Computed values

Within DFT-HSE06, Li$_4$FePdO$_6$ (C2, no. 5) is found to have a calculated least direct gap of 1.43 eV.

La3PuO7 (Cmcm) was studied in r²SCAN shifted to the HSE06 gap, where its onset of direct absorption at 1 per μm equals 3.16 eV, its calculated onset above band gap equals 0.20 eV, its onset of direct absorption at 10 per μm equals 5.07 eV, its direct absorption at 589 nm equals 0.00 per μm and its efficiency of an ideal solar cell 0.5 μm thick by direct absorption equals 2.0 %.

Within r²SCAN, with independent particles, Sc3SiTe2 (C2/m) is found to have a film's extinction coefficient k at 365 nm of 1.72 and a film's refractive index n at 365 nm of 2.77.

Within DFT-r2SCAN, CdBeSe$_2$ (Pna2$_1$, no. 33) is found to have a percent change of axes for 1 percent of volume (a) of 0.38, a percent change of axes for 1 percent of volume (b) of 0.31 and a percent change of axes for 1 percent of volume (c) of 0.31.

Within DFT-HSE06, a complex of O-site F and Ga-site Sn in beta-Ga$_2$O$_3$ (C2/m, no. 12) is found to have a net spin moment (charge +2) of 0 μB and a net spin moment (charge 0) of 0 μB.

Within r²SCAN+U, scaled to measurement, ilmenite-type MgSnO$_3$ (R$\bar{3}$, no. 148) is found to have an energy of Mn²⁺'s emission from r2SCAN+U of 1.93 eV.

CdZn$_2$SSe$_2$ (Cm, no. 8) was studied in DFT-PBEsol, where its bulk modulus equals 64 GPa.

CoPd2Al3 (P4/mmm) was studied in HISS (remark: doubtful: it relaxed to a cell whose proportions differ from the given one's by over 8%), where its density of states within about 0.4 eV of the Fermi level equals 0.192 states/eV per atom, its spin polarisation near the Fermi level equals -0.03 % and its largest spin moment on one atom equals 1.674 μB.

Within DFT-r2SCAN, Bi$_{12}$NiO$_{20}$ (I23, no. 197) is found to have a states at Fermi level with spin-orbit coupling of 0.06 per eV per atom.

Ag$_2$ZnSe$_4$ (I4$_1$/a, no. 88) was studied in DFT-HSE06, where its lowest optical phonon at the zone centre (negative if imaginary) equals -36.26 cm⁻¹.

A complex of Zr-site Ga and Zr-site Si in monoclinic ZrO$_2$ was studied in DFT-HSE06 (remark: the host may rearrange around Ga_Zr–Si_Zr(+2); a level of Ga_Zr–Si_Zr may be missing; another spin is within 0.1 eV), where its net spin moment (charge +2) equals 3 μB.

Within r²SCAN+rVV10 with HSE06 band edges, a S self-interstitial in MgHg$_2$S$_3$ (Cmc2$_1$, no. 36) (under the most favorable growth conditions for the defect) (remark: further charges may be stable) is found to have a formation energy with Fermi level at valence band top (charge -2) of 5.36 eV.

Within DFT-r2SCAN, Zn$_2$NF (I$\bar{4}$2d, no. 122) is found to have a largest Pockels coefficient of 4.96 pm/V, a largest n3r of 48.6 pm/V and a largest n3r over the permittivity along the field of 3.34 pm/V.

Measurements on Mg on SiC (6H) find a Schottky barrier for electrons of 0.3 eV ((0001) face, n-type, Si-face, as-deposited contact). Within r²SCAN with HSE06 band edges, the interface between Mg and 3C-SiC(100) (remark: this method failed its lab check) is found to have an electron barrier of 0.49 eV and a hole barrier of 1.73 eV.

Li$_3$CeNp$_2$Se$_6$ (C2/m, no. 12) was studied in DFT-r2SCAN, where its electron density of states mass equals 0.75 m_e, its effective density of conduction states at 300 K equals 1.6e+19 per cm³, its distance to the next conduction band of its spin equals 0.23 eV, its distance to the conduction bottom of the other spin equals 0.46 eV, its hole density of states mass equals 16 m_e and its effective density of valence states at 300 K equals 1.6e+21 per cm³.

Within DFT-HSE06, PbGaNbO5 (C2/c) is found to have a calculated band gap of 3.42 eV.

Within r²SCAN+rVV10, Ta3H2 (Cccm) is found to have an energy of formation of -0.22 eV per atom.

K-site Ba in K$_5$Y$_2$Si$_4$O$_{13}$F (P2$_1$/m, no. 11) (at (0.3, 0.25, 0.49), Wyckoff 2e, for the growth condition that minimizes the defect's E$_f$) was studied in r²SCAN with HSE06 band edges (remark: further charges may be stable), where its formation energy with Fermi level at valence band top (charge +1) equals -3.66 eV and its formation energy with Fermi level at valence band top (charge -1) equals 8.94 eV.

the HgF$_2$(111) [Fm$\bar{3}$m]/CaF$_2$(111) [Fm$\bar{3}$m] heterojunction was studied in r²SCAN+rVV10 with HSE06 band edges, where its valence offset (film less substrate) equals 1.12 eV and its conduction offset (film less substrate) equals -5.89 eV.

Within DFT-r2SCAN, RbO$_2$H$_2$F (P$\bar{4}$2$_1$m, no. 113) is found to have a distance to the next valence band of 0.00 eV.

YbRuIn$_2$ (Cmcm, no. 63) was studied in MACE-MPA-0 (machine-learned potential) (remark: without LO-TO splitting), where its top optical phonon equals 182 cm⁻¹.

Within r²SCAN+rVV10, Cs2LiLuBi2 (Ibam) is found to have a quadrupole coupling size (Li) of 0.064 MHz, a highest NQR line (Li) of 0.035 MHz, a field gradient Vzz (Lu) of 11.2 ×10²¹ V/m², a field gradient's asymmetry (Lu) of 0.87, a quadrupole coupling size (Lu) of 944 MHz and a highest NQR line (Lu) of 186 MHz.

Experiment gives GaP (F-43m) a C44 of 70.5 GPa (single crystal, 298 K). zinc-blende GaP was studied in DFT-PBEsol, where its elastic constant C33 equals 134 GPa, its elastic constant C44 equals 67.5 GPa and its elastic constant C66 equals 67.5 GPa.

Hf2Ti3In3 (Immm) was studied in DFT-r2SCAN, where its states at the Fermi level equals 0.51 per eV per atom.